Simulation summary

## ZrCaN₂ (R3̄m, No. 166)
r2SCAN with the gap of HSE06, with independent particles results
film's extinction coefficient k at 248 nm: 1.02
film's refractive index n at 248 nm: 2.04

## Pd₃SrO₄ (Pm3̄n, No. 223)
r2SCAN, with independent particles results
film's extinction coefficient k at 248 nm: 1.18
film's refractive index n at 248 nm: 2.11

## Ti₂Tl₂O₇ (P2₁2₁2₁, No. 19)
r2SCAN with the gap of HSE06, with independent particles results
film's extinction coefficient k at 248 nm: 1.55
film's refractive index n at 248 nm: 2.78